Calculated properties

GaCa₃Na₃P₄ (P6₃mc, no. 186) by DFT (r2SCAN) -> compression modulus 45 GPa